Simulation summary

ZnSnSbP (space group I-42d), random alloy
functional: HSE06
E$_{g}$ to the CB edge at the BZ-boundary k-point (0.5, 0.5, 0): 1.11 eV
E$_{g}$ to the CB edge at the BZ-boundary k-point (0, 0, 1): 1.32 eV
band gap from the valence band maximum to the conduction band edge near k = (0, 0, 0.69): 1.36 eV

Cu$_{2}$Si$_{0.5}$Ge$_{0.5}$Se$_{3}$ (space group Cc), random-alloy phase
functional: HSE06
E$_{g}$ to the CB edge at the BZ-boundary k-point (0, 1, 0): 1.14 eV

Mo$_{0.744}$W$_{0.256}$S$_{2}$ (space group R3m), random-alloy phase
functional: HSE06
band gap from the valence band maximum to the conduction band edge near k = (0.18, 0.18, 0): 1.52 eV

ZrSe1.939O0.061 (space group P-3m1), random alloy
functional: HSE06
remark: The cell didn't keep the structure that is given, since its atoms moved up to 0.9 Å from their sites, so its values are those of a distorted form
energy of the lowest conduction band at M above the valence-band top: 1.20 eV

Sc3.75As0.25C3 (space group I-43d), random alloy
functional: HSE06
band gap from the valence band maximum to the conduction band edge near k = (0.44, 0.02, 0): 1.34 eV
band gap from the valence band maximum to the conduction band edge near k = (0.31, 0.14, 0): 1.40 eV
band gap from the valence band maximum to the conduction band edge near k = (0.74, 0.26, 0.26): 1.40 eV
band gap from the valence band maximum to the conduction band edge near k = (0.92, 0.08, 0.08): 1.42 eV

GeSeTe (Te content 6.2%) (space group Pnma), random-alloy phase
functional: HSE06
band gap from the valence band maximum to the conduction band edge near k = (0, 0.38, 0): 1.41 eV
band gap from the valence band maximum to the conduction band edge near k = (0, 0.31, 0.23): 1.49 eV
E$_{g}$ to the CB edge at the BZ-boundary k-point (0, 0.5, 0): 1.62 eV
band gap from the valence band maximum to the conduction band edge near k = (0, 0, 0.32): 1.75 eV
band gap from the valence band maximum to the conduction band edge near k = (0, 0, 0.47): 1.76 eV